Calculated properties

r2SCAN+U predicts that CaV2O(PO4)2 (space group Pnma) has an average Bader volume of Ca of 12.4 Å^3, an average Bader volume of V of 8.3 Å^3, an average Bader volume of P of 2.7 Å^3 and an average Bader volume of O of 14.9 Å^3.
DFT-LDA predicts that carbon ditelluride (space group Pnma) (remark: doubtful: it includes the strain energy of another functional's geometry) has a ΔHf of 1.32 eV/atom.
r²SCAN predicts that DyNiSb2 (space group P4/nmm) has an imaginary dielectric function ε2 (interband only) at 0.5 eV of 98, an imaginary dielectric function ε2 (interband only) at 0.75 eV of 54, an imaginary dielectric function ε2 (interband only) at 1 eV of 30, an imaginary dielectric function ε2 (interband only) at 1.25 eV of 23, an imaginary dielectric function ε2 (interband only) at 1.5 eV of 14 and an imaginary dielectric function ε2 (interband only) at 2 eV of 8.7.
HSE06+D3(BJ) predicts that C13H10N4O5 (space group C2) has a calculated smallest direct gap of 2.953 eV.